{"formula": "Al6P3As2Sb", "sg": "Pmm2", "xc": "PBEsol", "remark": "doubtful", "average high-frequency dielectric constant": 9.403, "isotropic average of the lattice thermal conductivity tensor at 300 K [W/(m·K)]": 26.02, "Tr(κL)/3 at 300 K with zero isotopic mass variance [W/(m·K)]": 26.19, "n_avg (long-wavelength limit, mean over directions)": 3.067}
{"formula": "AgCuHgSnS4", "sg": "I-4", "xc": "r2SCAN", "N(EF) with SOC [per eV per atom]": 0.002}
{"formula": "Ti-Ir-Ga compound Ti3Ir2Ga3", "sg": "P-62m", "xc": "HSE06", "lowest zone-center optical phonon frequency (negative if imaginary) [1/cm]": 106.3}
{"formula": "ordered Mg0.75Zn0.25Rh", "sg": "R-3m", "xc": "r2SCAN", "Re(ε) at 633 nm": -4.3, "absorptive part ε2 of the complex permittivity for 633 nm light": 9.7}
{"formula": "Pmmn Cu3Sn(100) on P6422 TaSi2(0001)", "xc": "r2SCAN+rVV10", "work of separation [J/m^2]": 3.05, "shortest interatomic distance across the interface [angstrom]": 2.41, "contact potential difference Φ(Cu3Sn) − Φ(TaSi2) [eV]": 0.47}
{"formula": "Mn-Ni-Ir-Al compound MnNiIrAl", "sg": "F-43m", "xc": "r2SCAN", "small-sphere absorption in water over the 400–700 nm range [μm²/μm³]": 18, "small-sphere absorption in water over the 700–1350 nm range [μm²/μm³]": 6.4}
{"formula": "CeBiOS2", "sg": "P4/nmm", "xc": "r2SCAN+rVV10", "mean Ce Bader volume [Å3]": 18.2, "mean Bi Bader volume [Å3]": 22.8, "mean O Bader volume [Å3]": 11.9, "mean S Bader volume [Å3]": 27.8}
{"formula": "La0.8Al0.2O1.5/GaN heterojunction", "xc": "r2SCAN", "remark": "a learned potential made the glass", "density of the dielectric [g/cm3]": 5.614, "insulator's high-frequency relative permittivity ε∞": 3.909}